{"compound": "LiZrRhGe", "space_group": "F-43m", "method": "DD-r2SCANH", "computed band gap [eV]": 2.06}